* tetragonal Pu2RuAg (#123): r2SCAN plasma frequency 3.02 eV, rms Fermi velocity 2.75 ×10⁵ m/s, resistivity times mean free path 23.4 ×10⁻¹⁶ Ω m², lowest plasma frequency 2.72 eV, highest plasma frequency 3.16 eV, resistivity times mean free path along best axis 20.8 ×10⁻¹⁶ Ω m²
* monoclinic Fe2Pd4Pt3 (#12): r2SCAN plasma frequency 3.99 eV, rms Fermi velocity 3.30 ×10⁵ m/s, resistivity times mean free path 14.1 ×10⁻¹⁶ Ω m², lowest plasma frequency 3.67 eV, highest plasma frequency 4.41 eV, resistivity times mean free path along best axis 12.7 ×10⁻¹⁶ Ω m²
* Mg2HfRh4Ga (P4/mmm): r2SCAN plasma frequency 4.12 eV, rms Fermi velocity 6.68 ×10⁵ m/s, resistivity times mean free path 22.4 ×10⁻¹⁶ Ω m², lowest plasma frequency 3.97 eV, highest plasma frequency 4.41 eV, resistivity times mean free path along best axis 19.5 ×10⁻¹⁶ Ω m²
* hexagonal ordered AgGa0.5Al1.5 (#194): r2SCAN plasma frequency 6.45 eV, rms Fermi velocity 9.72 ×10⁵ m/s, resistivity times mean free path 12.6 ×10⁻¹⁶ Ω m², lowest plasma frequency 4.63 eV, highest plasma frequency 7.19 eV, resistivity times mean free path along best axis 10.6 ×10⁻¹⁶ Ω m²
* cubic CrMnIrAl (#216): r2SCAN plasma frequency 3.82 eV, rms Fermi velocity 4.19 ×10⁵ m/s, resistivity times mean free path 15.7 ×10⁻¹⁶ Ω m², spin polarisation of current 94 %
* rhombohedral Sc2BiP (#166): r2SCAN plasma frequency 3.11 eV, rms Fermi velocity 5.55 ×10⁵ m/s, resistivity times mean free path 28.9 ×10⁻¹⁶ Ω m², lowest plasma frequency 2.33 eV, highest plasma frequency 3.43 eV, resistivity times mean free path along best axis 24.7 ×10⁻¹⁶ Ω m²
* orthorhombic Sr2NiPtAl4 (#38): r2SCAN plasma frequency 3.90 eV, rms Fermi velocity 5.16 ×10⁵ m/s, resistivity times mean free path 17.9 ×10⁻¹⁶ Ω m², lowest plasma frequency 3.29 eV, highest plasma frequency 4.51 eV, resistivity times mean free path along best axis 14.1 ×10⁻¹⁶ Ω m²
* cubic SrNi3Pd4O12 (#204): r2SCAN+U plasma frequency 1.51 eV, rms Fermi velocity 1.59 ×10⁵ m/s, resistivity times mean free path 44.0 ×10⁻¹⁶ Ω m², spin polarisation of current 60 %
* tetragonal La2ScPd4Sn3 (#115): r2SCAN plasma frequency 2.99 eV, rms Fermi velocity 3.10 ×10⁵ m/s, resistivity times mean free path 20.9 ×10⁻¹⁶ Ω m², lowest plasma frequency 1.88 eV, highest plasma frequency 3.42 eV, resistivity times mean free path along best axis 16.3 ×10⁻¹⁶ Ω m²
* tetragonal Y2TiPd3Ga4 (#115): r2SCAN plasma frequency 3.98 eV, rms Fermi velocity 4.26 ×10⁵ m/s, resistivity times mean free path 14.3 ×10⁻¹⁶ Ω m², lowest plasma frequency 2.87 eV, highest plasma frequency 4.43 eV, resistivity times mean free path along best axis 12.1 ×10⁻¹⁶ Ω m²
* tetragonal CaAgZn3 (#107): r2SCAN plasma frequency 6.80 eV, rms Fermi velocity 8.51 ×10⁵ m/s, resistivity times mean free path 9.65 ×10⁻¹⁶ Ω m², lowest plasma frequency 6.00 eV, highest plasma frequency 7.17 eV, resistivity times mean free path along best axis 8.56 ×10⁻¹⁶ Ω m²
* cubic MoNi4Rh (#216): r2SCAN plasma frequency 2.99 eV, rms Fermi velocity 2.16 ×10⁵ m/s, resistivity times mean free path 13.3 ×10⁻¹⁶ Ω m², spin polarisation of current -2 %
* orthorhombic NdFeSi2 (#63): r2SCAN plasma frequency 1.96 eV, rms Fermi velocity 2.68 ×10⁵ m/s, resistivity times mean free path 37.8 ×10⁻¹⁶ Ω m², lowest plasma frequency 1.89 eV, highest plasma frequency 2.04 eV, resistivity times mean free path along best axis 35.5 ×10⁻¹⁶ Ω m²
* triclinic Cu2MnV3(PO4)6 (#1): r2SCAN+U plasma frequency 0.50 eV, rms Fermi velocity 0.60 ×10⁵ m/s, resistivity times mean free path 124 ×10⁻¹⁶ Ω m², lowest plasma frequency 0.15 eV, highest plasma frequency 0.72 eV, resistivity times mean free path along best axis 66.0 ×10⁻¹⁶ Ω m²
* orthorhombic Y3ScSb2 (#72): r2SCAN+rVV10 plasma frequency 2.83 eV, rms Fermi velocity 3.59 ×10⁵ m/s, resistivity times mean free path 22.9 ×10⁻¹⁶ Ω m², lowest plasma frequency 1.46 eV, highest plasma frequency 3.35 eV, resistivity times mean free path along best axis 16.3 ×10⁻¹⁶ Ω m²
* Pt2Ag6Au (C2/m): r2SCAN plasma frequency 6.06 eV, rms Fermi velocity 9.25 ×10⁵ m/s, resistivity times mean free path 13.3 ×10⁻¹⁶ Ω m², lowest plasma frequency 5.65 eV, highest plasma frequency 6.31 eV, resistivity times mean free path along best axis 12.3 ×10⁻¹⁶ Ω m²